{"compound": "Na8CdIn6TiS16", "space_group": "P2/m", "method": "HSE06", "volumetric mass density [g/cc]": 3.85, "energy above the convex hull of competing phases [meV per atom]": 25}